DFT results

formula	symmetry	method	result
Nd5Ga3	I4/mcm	r2SCAN	energy above the convex hull 14 meV/atom; DOS at the Fermi level 0.99 per eV per atom; bare Sommerfeld coefficient 18.56 mJ/(mol K²); density 6.83 g/cm3; total magnetic moment without the 4f contribution 1.22 μB per formula unit
Ca2Bi2Se5	P-3m1	r²SCAN+rVV10	S_vib at 50 K 54.9 J/(mol K); S_vib at 100 K 146.7 J/(mol K); S_vib at 200 K 279.9 J/(mol K); S_vib at 298 K 364.5 J/(mol K); S_vib at 600 K 518.4 J/(mol K); S_vib at 1000 K 632.7 J/(mol K)
HfMnCo4	F-43m	r2SCAN	energy above the convex hull 0.0 meV/atom; atomization energy per atom 5.01 eV/atom; DOS at the Fermi level 1.07 per eV per atom; bare Sommerfeld coefficient 15.12 mJ/(mol K²); density 10.12 g/cm3; E_form (SOC) -0.263 eV/atom
Ru₂Co₄PtGeSi₄	#107	PBEsol+DMFT	electronic heat capacity coefficient 44.27 mJ/(mol K²)
W₇Mo₄Cr	#1	r2SCAN	energy above the convex hull 56 meV/atom; atomization energy per atom 6.76 eV/atom; DOS at the Fermi level 0.45 per eV per atom; bare Sommerfeld coefficient 12.6 mJ/(mol K²); density 15.32 g/cm3; E_form (SOC) 0.060 eV/atom
HfPd₂Zn₂	#15	r2SCAN	energy above the convex hull 63 meV/atom; atomization energy per atom 4.03 eV/atom; DOS at the Fermi level 0.35 per eV per atom; bare Sommerfeld coefficient 4.10 mJ/(mol K²); density 11.17 g/cm3; E_form (SOC) -0.527 eV/atom
Ag4ZnIn	P4/mmm	r2SCAN	energy above the convex hull 39 meV/atom; atomization energy per atom 2.57 eV/atom; DOS at the Fermi level 0.25 per eV per atom; bare Sommerfeld coefficient 3.60 mJ/(mol K²); density 9.63 g/cm3
La₆Sb₄O₁₂Te₃	#227	r2SCAN	S_vib at 50 K 88 J/(mol K); S_vib at 100 K 248 J/(mol K); S_vib at 200 K 520 J/(mol K); S_vib at 298 K 722 J/(mol K); S_vib at 600 K 1122 J/(mol K); S_vib at 1000 K 1435 J/(mol K)
AuIn₂ alloyed with Ag at 1 of 7 Au positions	-	r2SCAN	ΔV/V on formation from the elements 1.50 %; formation enthalpy -0.2738 eV/atom; energy relative to competing phases -0.0001 eV/atom
potassium nickel(IV) periodate (KNiIO6)	#149	r2SCAN	S_vib at 50 K 12.6 J/(mol K); S_vib at 100 K 41.4 J/(mol K); S_vib at 200 K 103.5 J/(mol K); S_vib at 298 K 161.1 J/(mol K); S_vib at 600 K 290.7 J/(mol K); S_vib at 1000 K 398.7 J/(mol K)
LaRhTe	#194	r2SCAN	energy above the convex hull 22 meV/atom; atomization energy per atom 5.16 eV/atom; DOS at the Fermi level 0.27 per eV per atom; bare Sommerfeld coefficient 1.89 mJ/(mol K²); density 8.31 g/cm3; E_form (SOC) -1.266 eV/atom
Sc₆Co₂Ir	#71	r2SCAN	energy above the convex hull 56 meV/atom; atomization energy per atom 4.91 eV/atom; DOS at the Fermi level 0.74 per eV per atom; bare Sommerfeld coefficient 15.75 mJ/(mol K²); density 5.73 g/cm3; E_form (SOC) -0.384 eV/atom